Simulation summary

[PBEsol] MgCd₂Zn₃S₆ (P3m1): bulk elastic modulus = 67 GPa
[r²SCAN+rVV10] Na₂ReBr₆ (R3̄): atomic volume = 28.4 Å³ per atom